Calculated properties

Compound	Symmetry	Case	Functional	Remark	Result	lab value
GaVO4	C2/m	Si on V's site	r²SCAN with HSE06 band edges	-	(0/-1) charge transition level above the VBM 1.35 eV; (0/-1) charge transition level below the CBM 2.36 eV	-
tetragonal Sr8As5H	I-4, tetragonal	-	r²SCAN+rVV10 shifted to the HSE06 gap	-	computed onset energy in excess of the band gap Eg 0.23 eV; direct absorption onset at α = 10 μm⁻¹ 2.47 eV; direct-transition absorption coefficient α(589 nm) 0.00 per μm; photovoltaic efficiency limit of a 0.5 μm film from direct optical transitions 15.7 %	-
GeSb4Se7	P-3m1	+1.5% uniaxial strain along [1-100], other dimensions held	rev-vdW-DF2	-	energy relative to the unstrained structure 1.633 meV per atom; σ (uniaxial, tension positive) 1.338 GPa	-
trigonal SrVSeO6	P-31c, trigonal	-	r²SCAN	-	maximum phonon wavenumber 754 1/cm; mean phonon frequency 385 1/cm; Debye characteristic temperature from the first moment of the phonon spectrum 739 K; largest phonon DOS gap 20 1/cm; vibrational energy at 0 K 71.6 meV per atom; specific heat cv at 298 K 0.525 J/(g K)	-
Ce2NpO6	P-3m1	-	r²SCAN+U	-	volume per atom 13 A^3/atom	-
Tl3CeNp3S8	R-3m	-	r²SCAN+rVV10	-	computed band gap including spin-orbit coupling 0.00 eV	-
orthorhombic VCrB	Pnma, orthorhombic	-	r²SCAN	-	mean Bader charge on vanadium atoms 1.07 e; mean Bader charge on chromium atoms 0.34 e; mean Bader charge on boron atoms -1.41 e	-
monoclinic Mg5Ir	C2/m, monoclinic	-	r²SCAN	-	ρλ along the worst axis 22.3 ×10⁻¹⁶ Ω m²	-
double perovskite Sr2CaUO6	-	free holes	r²SCAN+SOC	-	maximum PF/τ at 300 K 9.2 ×10¹⁰ W/(m K² s); maximum PF/τ at 600 K 11 ×10¹⁰ W/(m K² s); maximum PF/τ at 900 K 11 ×10¹⁰ W/(m K² s)	-
orthorhombic LiSrSb	Pnma, orthorhombic	-	r²SCAN+SOC	The undoped crystal's own electrons and holes change the coefficient by 10 μV/K or more up to 10¹⁸ per cm³ at 900 K, and the second set's often at heavier doping and lower temperature too. Those values hang on the gap, and on giving electrons and holes the same relaxation time. r2SCAN usually makes a gap too narrow. HSE06 gives these bands a gap of 1.01 eV	electrical conductivity per relaxation time σ/τ of the undoped material at 600 K 0.00077 ×10¹⁸ per Ω m s; electrical conductivity per relaxation time σ/τ of the undoped material at 900 K 0.026 ×10¹⁸ per Ω m s	-
trigonal GaBP2	P3m1, trigonal	ε_biax = +3% in the (0001) plane	PBEsol	-	lowest q = 0 optical phonon frequency ν_opt (minus sign if imaginary) 68.49 1/cm	-
Mg2SbAs3	Cmc21	-	mBJ	-	computed VBM–CBM gap 1.0 eV	-
monoclinic SrU2S5	P21/c, monoclinic	-	r²SCAN	-	magnetization M 0.5 μB per atom	-
trigonal W2MoSiC4	P3m1, trigonal	-	r²SCAN	-	lowest q = 0 optical phonon frequency ν_opt (minus sign if imaginary) 51.38 1/cm	-
rhombohedral Ba3Y(BO3)3	R-3, rhombohedral	free holes	r²SCAN+SOC	The holes are so heavy that they may hop rather than move in bands, which the calculation assumes	thermopower at 900 K for a doping level of 1e+18 cm⁻³ 818 μV K⁻¹; thermopower at 900 K for a doping level of 1e+19 cm⁻³ 620 μV K⁻¹; thermopower at 900 K for a doping level of 1e+20 cm⁻³ 421 μV K⁻¹; thermopower at 900 K for a doping level of 1e+21 cm⁻³ 220 μV K⁻¹	-
monoclinic ZnIn4Ga5	C2, monoclinic	-	r²SCAN	-	elastic stiffness constant C44 7.8 GPa; elastic stiffness constant C55 11.8 GPa; elastic stiffness constant C66 10.9 GPa; elastic stiffness constant C15 6.5 GPa; elastic stiffness constant C25 4.7 GPa; elastic stiffness constant C35 -7.9 GPa	-
hexagonal MnNb3S6	P6322, hexagonal	-	HSE06	-	computed VBM–CBM gap 0.0 eV	band gap = 0 eV (metallic, no gap)
monoclinic K4SiCN4	C2/m, monoclinic	-	PBEsol	-	lowest q = 0 optical phonon frequency ν_opt (minus sign if imaginary) 70.76 1/cm	-
orthorhombic gallium antimonate	Cmmm, orthorhombic	for T = 300 K	r²SCAN	-	third-order force as a percentage of the second-order force for classical thermal displacements 12; four-phonon share of heat-carrying phonon scattering in per cent 4; percentage contribution of tunneling to thermal conductivity 1	-
tetragonal europium(II) bromide	P4/n, tetragonal	-	r²SCAN+rVV10	-	bulk modulus B0 30 GPa	-
trigonal TbPuPBr2	P3m1, trigonal	-	r²SCAN+rVV10	-	absorptive part ε2 of the interband dielectric function averaged from 800 to 2500 nm 9.5	-
rhombohedral Rh4CuGe2	R-3m, rhombohedral	-	r²SCAN	-	closest Rh–Ge contact distance 2.46 Å; closest Rh–Cu contact distance 2.53 Å	-
monoclinic CdSn2O2BrCl	Cm, monoclinic	-	r²SCAN+rVV10	-	E_hull 60 meV per atom; cohesive energy Ec 3.70 eV/atom; ρ_calc 5.42 g/cm³; formation energy with SOC -1.299 eV/atom	-
monoclinic Cu2MgSiTe3S	Cm, monoclinic	substitutional Al impurity at the Mg site (Al(Mg)), at the defect's most favorable μ limit	r²SCAN+rVV10 with HSE06 band edges	-	formation energy (charge +1, Fermi level at VBM) -0.20 eV; formation energy (charge 0, Fermi level at VBM) 1.18 eV; formation energy (charge -1, Fermi level at VBM) 2.99 eV	-
orthorhombic Bi2O2(SeO4)	Ccce, orthorhombic	(011) facet, outermost layer O, subsurface Bi, from the bulk band edges	HSE06	-	surface ionization energy 7.3 eV	-
tetragonal NbWAl6	P4/mmm, tetragonal	-	r²SCAN	-	shear modulus of elasticity 98.9 GPa; Young modulus 242 GPa; transverse contraction ratio 0.22; ρ_calc 5.95 g/cm³; K 147 GPa; universal anisotropy factor AU 0.88	-
HfZnGe2	P4/nmm	-	r²SCAN	-	Ge 4p electron count per atom (filled states) 3.0; centre of gravity of the occupied Ge 4p states with respect to the Fermi energy -3.90 eV	-
trigonal barium metatantalate	P-31m, trigonal	-	DD-r²SCANH	-	computed VBM–CBM gap 7.0 eV	BaTa2O6 (orthorhombic): band gap = 4.1 eV
hexagonal MoNi3Pd3	P63/m, hexagonal	-	r²SCAN	-	Mo 4d PDOS at EF (states/eV/Mo atom) 0.81; Ni 3d PDOS at EF (states/eV/Ni atom) 0.48; Pd 4d PDOS at EF (states/eV/Pd atom) 0.38	-
ScFePH	P4/nmm	-	r²SCAN	-	interband ε2 at 3 eV 7.8; interband ε2 at 5 eV 7.9	-
tetragonal LaYO2Te	I4mm, tetragonal	-	r²SCAN	without LO-TO splitting	highest Γ-point phonon frequency 464 1/cm	-
monoclinic lithium chlorosulfonate	C2/m, monoclinic	-	r²SCAN	-	band gap Eg neglecting spin-orbit coupling (r2SCAN) 5.17 eV	-